{"compound": "Ba2NdBiO6", "space_group": "C2/m", "method": "HSE06", "remark": "4f levels left out", "calculated band gap [eV]": 3.52}
{"compound": "LaScS₂", "space_group": "R3m, rhombohedral", "method": "HSE06", "calculated band gap [eV]": 0.00}
{"compound": "CaMnSi", "space_group": "P4/nmm, tetragonal", "method": "r²SCAN+rVV10", "energy above hull [meV/atom]": 0.0, "cohesive energy [eV/atom]": 4.03, "density [g/cm³]": 3.32}
{"compound": "Ti₂CoNi", "space_group": "Amm2, orthorhombic", "method": "r2SCAN", "mean Bader charge (Ti) [e]": 1.31, "mean Bader charge (Co) [e]": -1.33, "mean Bader charge (Ni) [e]": -1.30}
{"compound": "Zr₄Cu₂S", "space_group": "C2/m, monoclinic", "method": "r2SCAN", "plasma frequency [eV]": 2.89, "rms Fermi velocity [×10⁵ m/s]": 2.70, "resistivity times mean free path [×10⁻¹⁶ Ω m²]": 17.3, "lowest plasma frequency [eV]": 2.37, "highest plasma frequency [eV]": 3.42, "resistivity times mean free path along best axis [×10⁻¹⁶ Ω m²]": 12.0}
{"compound": "LaMnPt2", "space_group": "R-3m", "method": "r2SCAN", "elastic constant (C11) [GPa]": 177, "elastic constant (C12) [GPa]": 72.4, "elastic constant (C13) [GPa]": 79.0, "elastic constant (C33) [GPa]": 131, "elastic constant (C44) [GPa]": 33.7, "elastic constant (C14) [GPa]": 0.8}
{"compound": "bismuth oxyselenide", "space_group": "I4/mmm, tetragonal", "method": "r²SCAN+SOC", "remark": "The undoped crystal's own electrons and holes change the coefficient by 10 μV/K or more up to 10¹⁸ per cm³ at 600 K and up to 10¹⁹ at 900 K, and the second set's often at heavier doping and lower temperature too. Those values, of which some even have their sign reversed, hang on the gap, and on giving electrons and holes the same relaxation time. r2SCAN usually makes a gap too narrow. HSE06 gives these bands a gap of 0.82 eV", "undoped Seebeck coefficient (a, 600 K) [μV/K]": -210, "undoped Seebeck coefficient (a, 900 K) [μV/K]": -151, "undoped Seebeck coefficient (c, 600 K) [μV/K]": -472, "undoped Seebeck coefficient (c, 900 K) [μV/K]": -316}
{"compound": "lithium closo-decaborate", "space_group": "P6₄22, hexagonal", "system": "p-type carriers", "method": "HSE06+SOC", "remark": "The holes are so heavy that they may hop rather than move in bands, which the calculation assumes", "Seebeck coefficient at 300 K (doping 1e+18 per cm³) [μV/K]": 783, "Seebeck coefficient at 300 K (doping 1e+19 per cm³) [μV/K]": 585, "Seebeck coefficient at 300 K (doping 1e+20 per cm³) [μV/K]": 387, "Seebeck coefficient at 300 K (doping 1e+21 per cm³) [μV/K]": 198}